Task: estimate the r2SCAN+rVV10 result for K3Sb2Cl9 (space group P-3m1).
Answer: average K Bader charge 0.91 e, average Sb Bader charge 1.68 e and average Cl Bader charge -0.68 e

Q: What does r2SCAN+rVV10 give for C12H5Cl2F4Hg2NO2 (space group P21)?
A: The average N Bader charge is 0.36 e, the average H Bader charge is 0.09 e, the average Hg Bader charge is 0.76 e, the average C Bader charge is 0.20 e, the average O Bader charge is -0.49 e and the average Cl Bader charge is -0.51 e.

Task: estimate the DFT-r2SCAN result for IrNiSc2 (space group P4/mmm).
Answer: average Sc Bader charge 1.56 e, average Ni Bader charge -1.13 e and average Ir Bader charge -2.00 e

Q: What does r2SCAN+U+rVV10 give for VInKCl6 (space group P-31c)?
A: The average K Bader charge is 0.88 e, the average In Bader charge is 1.74 e, the average V Bader charge is 1.46 e and the average Cl Bader charge is -0.68 e.

Task: estimate the DFT-r2SCAN result for RuFeLa2Si2 (space group P-4m2).
Answer: average La Bader charge 1.23 e, average Fe Bader charge -0.27 e, average Ru Bader charge -1.16 e and average Si Bader charge -0.52 e

Task: estimate the DFT-r2SCAN result for Ir4RhTi5 (space group P4/mmm).
Answer: average Ti Bader charge 1.52 e, average Rh Bader charge -1.38 e and average Ir Bader charge -1.55 e

Q: What does DFT-r2SCAN give for SnAg2Ca (space group Fm-3m)?
A: The average Ca Bader charge is 1.35 e, the average Ag Bader charge is -0.50 e and the average Sn Bader charge is -0.36 e.

Q: What does r2SCAN+U give for RhCu3Tl2F12 (space group C2/m)?
A: The average Tl Bader charge is 0.92 e, the average Cu Bader charge is 1.46 e, the average Rh Bader charge is 2.01 e and the average F Bader charge is -0.68 e.

Task: estimate the DFT-r2SCAN result for Ga2Pd2SrBa (space group P-3m1).
Answer: average Ba Bader charge 1.22 e, average Sr Bader charge 1.38 e, average Pd Bader charge -1.14 e and average Ga Bader charge -0.16 e

Task: estimate the DFT-r2SCAN result for lanthanum tantalate (space group P2/c).
Answer: average La Bader charge 2.23 e, average Ta Bader charge 2.95 e and average O Bader charge -1.30 e

Q: What does r2SCAN+U+rVV10 give for RbV3Cl12 (space group P-3)?
A: The average Rb Bader charge is 0.89 e, the average V Bader charge is 1.83 e and the average Cl Bader charge is -0.53 e.

Task: estimate the DFT-r2SCAN result for Ir2YGe2 (space group I4/mmm).
Answer: average Y Bader charge 1.79 e, average Ir Bader charge -0.96 e and average Ge Bader charge 0.07 e

Task: estimate the DFT-r2SCAN result for CaZn2Ga2 (space group I4/mmm).
Answer: average Ca Bader charge 1.39 e, average Zn Bader charge -0.44 e and average Ga Bader charge -0.26 e

Q: What does r2SCAN+rVV10 give for C12H12FeO6 (space group P2_1/c)?
A: The average Fe Bader charge is 1.66 e, the average H Bader charge is 0.26 e, the average C Bader charge is 0.24 e and the average O Bader charge is -1.28 e.

Task: estimate the DFT-r2SCAN result for Ir2Co3Nb3 (space group Pmmm).
Answer: average Nb Bader charge 1.18 e, average Co Bader charge -0.24 e and average Ir Bader charge -1.41 e

Q: What does DFT-r2SCAN give for Sn4CuIr2 (space group R-3m)?
A: The average Ir Bader charge is -1.29 e, the average Cu Bader charge is -0.06 e and the average Sn Bader charge is 0.66 e.

Q: What does DFT-r2SCAN give for calcium diazenide (space group I4/mmm)?
A: The average Ca Bader charge is 1.52 e and the average N Bader charge is -0.76 e.

Task: estimate the DFT-r2SCAN result for Y3Cu8Zn3 (space group Immm).
Answer: average Y Bader charge 1.70 e, average Cu Bader charge -0.57 e and average Zn Bader charge -0.18 e

Task: estimate the DFT-r2SCAN result for Zn4TaTi5 (space group P4/mmm).
Answer: average Ti Bader charge 1.05 e, average Ta Bader charge -0.91 e and average Zn Bader charge -1.08 e

Task: estimate the r2SCAN+U+rVV10 result for CrPb2SrCl8 (space group P2/m).
Answer: average Sr Bader charge 1.64 e, average Pb Bader charge 1.34 e, average Cr Bader charge 1.42 e and average Cl Bader charge -0.72 e

Q: What does DFT-r2SCAN give for Ru3Ta2La (space group P4/mmm)?
A: The average La Bader charge is 1.04 e, the average Ta Bader charge is 1.33 e and the average Ru Bader charge is -1.23 e.

Task: estimate the DFT-r2SCAN result for BeLa2BaS5 (space group P2_1/c).
Answer: average Ba Bader charge 1.49 e, average La Bader charge 1.95 e, average Be Bader charge 1.67 e and average S Bader charge -1.41 e

Task: estimate the DFT-r2SCAN result for La8Pd5Au (space group I-4).
Answer: average La Bader charge 1.28 e, average Pd Bader charge -1.70 e and average Au Bader charge -1.73 e

Task: estimate the DFT-r2SCAN result for Ta3SiN4 (space group Pm-3m).
Answer: average Ta Bader charge 2.03 e, average Si Bader charge 1.47 e and average N Bader charge -1.89 e